Simulation summary

We ran DFT-r2SCAN on DyErAg2O4 in P-3m1 and found that its density of states effective mass for electrons is 0.63 mₑ, its N_c at 300 K is 1.3e+19 cm^-3, its CB1–CB2 separation is 1.11 eV, its effective mass (holes) is 2.4 mₑ, its effective hole mass for density of states calculations is 12 mₑ and its effective density of states in the valence band at 300 K is 9.9e+20 cm^-3.
We ran DFT-r2SCAN on Ba2ZrTaS6 in P2_1/c and found that its electric field gradient V_zz at Ba is 3.43 ×10²¹ V/m², its Ba quadrupolar asymmetry parameter η_Q is 0.77, its magnitude of the Ba quadrupole coupling constant is 19.6 MHz and its highest pure quadrupole resonance frequency of barium is 10.7 MHz.
When Mg2Pd3 in P4/mmm is calculated with DFT-r2SCAN, the shortest Mg–Pd bond length is 2.65 Å and the minimum Pd–Pd interatomic distance is 2.75 Å.
When NiCr5S8 in P2/m (at 600 K) is calculated with DFT-r2SCAN, the median MFP of heat-carrying phonons is 11 nm, the v_median of heat-carrying phonons is 3.3 km/s and the median τ_ph (heat carriers) is 3.1 ps.
We ran DFT-r2SCAN on MgRuGa in Pmmm and found that its electric field gradient V_zz at Mg is 3.36 ×10²¹ V/m², its Mg quadrupolar asymmetry parameter η_Q is 0.96, its magnitude of the Mg quadrupole coupling constant is 16.2 MHz, its highest pure quadrupole resonance frequency of magnesium is 4.31 MHz, its electric field gradient V_zz at Ru is 10.3 ×10²¹ V/m² and its Ru quadrupolar asymmetry parameter η_Q is 0.80.
We ran SevenNet-0 (machine-learned potential) on Lu3Cu3SeS5 in P31m (+4.5% shear strain between [1-100] and [11-20]) and found that its strain energy per atom is 4.379 meV/atom and its shear stress is 1.552 GPa.
When ZnLaScCd in F-43m is calculated with PET-OMat-S (machine-learned potential), the Voigt–Reuss–Hill shear modulus is 15.40 GPa, the E_VRH is 42.02 GPa, the elastic constant C11 is 62.37 GPa, the elastic constant C12 is 46.11 GPa, the elastic constant C44 is 23.59 GPa and the isotropic Poisson ratio (VRH) is 0.364.
We ran DFT-r2SCAN on LaAuO2 in P2/c and found that its volume is 18.2 Å^3/atom.
We ran DFT-r2SCAN on RaTc2P2 in I4/mmm and found that its ⟨q_Bader⟩(Ra) is 1.35 e, its ⟨q_Bader⟩(Tc) is 0.24 e and its ⟨q_Bader⟩(P) is -0.92 e.
When LaPd3Zn2 in P6/mmm is calculated with DFT-r2SCAN, the electric field gradient V_zz at La is 8.09 ×10²¹ V/m², the La quadrupolar asymmetry parameter η_Q is 0.00, the magnitude of the La quadrupole coupling constant is 40.3 MHz, the highest pure quadrupole resonance frequency of lanthanum is 8.63 MHz, the electric field gradient V_zz at Pd is -9.47 ×10²¹ V/m² and the Pd quadrupolar asymmetry parameter η_Q is 0.24.
We ran DFT-r2SCAN on CaAg2ZnGa in Imm2 and found that its Im ε_inter at ħω = 0.5 eV is 63, its Im ε_inter at ħω = 0.75 eV is 51, its Im ε_inter at ħω = 1 eV is 28, its Im ε_inter at ħω = 1.25 eV is 20, its Im ε_inter at ħω = 1.5 eV is 26 and its Im ε_inter at ħω = 2 eV is 15.
When the Al3Sc(111)/Al-terminated 211 MAX-structured Ti2AlN(0001) interface is calculated with r2SCAN+rVV10, the work of separation is 2.38 J m-2, the work of adhesion (capped at twice the metal surface energy) is 2.38 J m-2, the wetting angle θ is 54 degrees and the interface distance d_int is 2.38 Å.
When Zr3NbO in Pm-3m is calculated with DFT-r2SCAN, the Im ε_inter at ħω = 0.5 eV is 35, the Im ε_inter at ħω = 0.75 eV is 50, the Im ε_inter at ħω = 1 eV is 55, the Im ε_inter at ħω = 1.25 eV is 46, the Im ε_inter at ħω = 1.5 eV is 25 and the Im ε_inter at ħω = 2 eV is 22.
When La4Ru2Zn in R-3m is calculated with DFT-r2SCAN, the plasma frequency ω_p is 2.65 eV, the √⟨v_F²⟩ is 3.14 ×10⁵ m/s, the product of electrical resistivity ρ and carrier mean free path λ is 23.3 ×10⁻¹⁶ Ω m², the min. plasma freq. is 2.51 eV, the maximum Drude plasma frequency is 2.92 eV and the resistivity–mean free path product along the best axis is 18.4 ×10⁻¹⁶ Ω m².
When Ba2YHfO6 in Fm-3m is calculated with DFT-r2SCAN, the volume is 15.9 Å^3/atom.
When hole transport in Sr2ScO3F in P4/nmm is calculated with r2SCAN + spin-orbit coupling, the Seebeck coefficient α for a doping density of 1e+18/cm³ at 900 K is 759 uV/K, the Seebeck coefficient α for a doping density of 1e+19/cm³ at 900 K is 561 uV/K, the Seebeck coefficient α for a doping density of 1e+20/cm³ at 900 K is 364 uV/K and the Seebeck coefficient α for a doping density of 1e+21/cm³ at 900 K is 187 uV/K.
When VMo3Se8 in P-6m2 is calculated with PBEsol+U, the low-frequency dielectric constant is 17.4.
When Ca2C3 in C2/m is calculated with a learned potential, on a structure that the potential relaxed and DFT didn't, the volume after relaxation with a machine-learning interatomic potential instead of DFT is 14.47 Å^3/atom, the MLIP formation energy (MLIP-relaxed structure, no DFT relaxation) is -0.238 eV atom⁻¹ and the MLP-predicted formation energy with respect to competing phases for a structure relaxed by the MLP only, without DFT is -70 meV/atom.
When MgHg2CdTe4 in I-42m is calculated with r2SCAN + spin-orbit coupling (remark: The undoped crystal's own electrons and holes change the coefficient by 10 μV/K or more up to 10¹⁸ per cm³ at 600 K and up to 10¹⁹ at 900 K, and the second set's often at heavier doping and lower temperature too. Those values, of which some even have their sign reversed, hang on the gap, and on giving electrons and holes the same relaxation time. r2SCAN usually makes a gap too narrow. HSE06 gives these bands a gap of 0.85 eV), the intrinsic S at T = 300 K (DOS scattering model) is -836 uV/K, the intrinsic S at T = 600 K (DOS scattering model) is -408 uV/K and the intrinsic S at T = 900 K (DOS scattering model) is -267 uV/K.
We ran DFT-r2SCAN on FrIF2 in R-3m and found that its shortest I–F bond length is 2.10 Å and its shortest Fr–F bond length is 3.11 Å.
When Mn3Pd5 in P4/mmm (no spin) is calculated with DFT-r2SCAN, the volume is 13.3 Å^3/atom.
When LaYRu2Sn2 in Cm is calculated with DFT-r2SCAN, the electric field gradient V_zz at La is 16.9 ×10²¹ V/m², the La quadrupolar asymmetry parameter η_Q is 0.49, the magnitude of the La quadrupole coupling constant is 84.2 MHz, the highest pure quadrupole resonance frequency of lanthanum is 17.6 MHz, the electric field gradient V_zz at Y is -4.98 ×10²¹ V/m² and the Y quadrupolar asymmetry parameter η_Q is 0.59.
When a (01-12)-oriented Th2Zn17-type Y2Co17 surface (a half layer of Co termination above YCo) is calculated with DFT-r2SCAN, the tensile surface stress τ averaged over in-plane directions is 1.4 N/m.
When LaZrCo2Si2 in P-3m1 (-2% biaxial strain in the (0001) plane) is calculated with SevenNet-l3i5 (machine-learned potential), the lowest zone-center optical phonon frequency (negative if imaginary) is 89.80 cm⁻¹.
We ran r2SCAN+rVV10 on HfZrSnO5 in P2_1/c and found that its calculated lowest direct bandgap is 3.31 eV.
We ran SevenNet-0 (machine-learned potential) on a neutral Ge vacancy in La3CrAl3Ge2 in P31m (27-atom cell, from the pure elements) and found that its formation energy is 1.56 eV.
We ran DFT-r2SCAN on a (10-10)-oriented TiCrC surface in P-62m (Ti termination above C) and found that its magnetic moment within the atomic spheres of the uppermost Cr atoms is 2.55 μ_B.
We ran DFT-r2SCAN on NbFeRhPt in Pmmm and found that its real part ε_1 of the complex permittivity for 633 nm light is 12 and its Im(ε) at 633 nm is 49.
We ran DFT-r2SCAN on W2Ru3Ga in P4/mmm and found that its real part ε_1 of the complex permittivity for 633 nm light is 8.7 and its Im(ε) at 633 nm is 36.
We ran r2SCAN+rVV10 on SrPbHgCl6 in P-31c and found that its shortest Hg–Cl bond length is 2.68 Å, its shortest Sr–Cl bond length is 2.88 Å and its shortest Pb–Cl bond length is 2.89 Å.
When CaAlGe2 in P-3m1 is calculated with DFT-r2SCAN, the K_0 is 60 GPa.
We ran DFT-r2SCAN on SrSc4Zn5 in P4/mmm and found that its plasma frequency ω_p is 3.63 eV, its √⟨v_F²⟩ is 3.85 ×10⁵ m/s, its product of electrical resistivity ρ and carrier mean free path λ is 15.5 ×10⁻¹⁶ Ω m², its min. plasma freq. is 1.72 eV, its maximum Drude plasma frequency is 4.28 eV and its resistivity–mean free path product along the best axis is 11.5 ×10⁻¹⁶ Ω m².